Computed values

SnAuSr in Pnma / r2SCAN / energy above hull (E_hull) 0.0 meV per atom / atomization energy per atom 3.64 eV per atom / N(EF) 0.29 per eV per atom / γ_bare 2.04 mJ/(mol K²) / mass density 8.43 g/cc / formation energy with SOC -0.822 eV per atom
Al4AgCo3 in Im-3m / PBEsol+DMFT / Sommerfeld coefficient 24.688 mJ/(mol K²)
ZnCuAs in F-43m / r2SCAN / energy above hull (E_hull) 88 meV per atom / atomization energy per atom 2.81 eV per atom / N(EF) 0.23 per eV per atom / γ_bare 1.62 mJ/(mol K²) / mass density 7.08 g/cc
TiZnCu2S4 in I-42m / r2SCAN / constant-volume heat capacity at 50 K 53.6 J/(mol K) / constant-volume heat capacity at 100 K 105.6 J/(mol K) / constant-volume heat capacity at 200 K 160.0 J/(mol K) / constant-volume heat capacity at 298 K 179.2 J/(mol K) / constant-volume heat capacity at 600 K 194.4 J/(mol K) / constant-volume heat capacity at 1000 K 197.6 J/(mol K)
Ga4AuPd in P4/mmm / r2SCAN / energy above hull (E_hull) 3 meV per atom / atomization energy per atom 3.49 eV per atom / N(EF) 0.35 per eV per atom / γ_bare 4.92 mJ/(mol K²) / mass density 8.93 g/cc / formation energy with SOC -0.351 eV per atom
FeS2I in C2/m, +4.5% biaxial strain in the (001) plane / PBEsol+DMFT / Sommerfeld coefficient 13.088 mJ/(mol K²)
Rh3Zr2Sc2 in R-3m / r2SCAN / energy above hull (E_hull) 58 meV per atom / atomization energy per atom 5.92 eV per atom / N(EF) 0.49 per eV per atom / γ_bare 8.05 mJ/(mol K²) / mass density 7.18 g/cc
Ca3Ag2AuIn3 in P-62m / r2SCAN / energy above hull (E_hull) 27 meV per atom / atomization energy per atom 3.04 eV per atom / N(EF) 0.55 per eV per atom / γ_bare 11.61 mJ/(mol K²) / mass density 6.68 g/cc / formation energy with SOC -0.539 eV per atom
SnGa3La4 in Pmm2 / r2SCAN / energy above hull (E_hull) 21 meV per atom / atomization energy per atom 4.19 eV per atom / N(EF) 0.60 per eV per atom / γ_bare 11.36 mJ/(mol K²) / mass density 6.26 g/cc / formation energy with SOC -0.758 eV per atom
Ga2Co4FeV in R-3m / r2SCAN / energy above hull (E_hull) 7 meV per atom / atomization energy per atom 4.52 eV per atom / N(EF) 0.25 per eV per atom / γ_bare 4.72 mJ/(mol K²) / mass density 8.58 g/cc
Ti2V2Mn in I4/mmm, (110) surface, 6.4 Å film / PBEsol+DMFT / Sommerfeld coefficient 50.35 mJ/(mol K²)
ZrSrGeO5 in C2/c / a learned potential, harmonic, at constant volume, on a structure that the potential relaxed and DFT didn't / MLIP harmonic CV(298 K) 151.2 J/(mol K)
Co3FeB4 in Cm / PBEsol+DMFT / Sommerfeld coefficient 16.736 mJ/(mol K²)
TiZrBa2O6 in Fm-3m / r2SCAN / vibrational contribution to the entropy at 50 K 16 J/(mol K) / vibrational contribution to the entropy at 100 K 61 J/(mol K) / vibrational contribution to the entropy at 200 K 155 J/(mol K) / vibrational contribution to the entropy at 298 K 231 J/(mol K) / vibrational contribution to the entropy at 600 K 388 J/(mol K) / vibrational contribution to the entropy at 1000 K 511 J/(mol K)
V2HfTiN4 in P3m1 / PBEsol+DMFT / Sommerfeld coefficient 14.688 mJ/(mol K²)
Ti2Se3 in C2/m / r2SCAN / energy above hull (E_hull) 35 meV per atom / atomization energy per atom 4.71 eV per atom / N(EF) 0.47 per eV per atom / γ_bare 5.50 mJ/(mol K²) / mass density 5.35 g/cc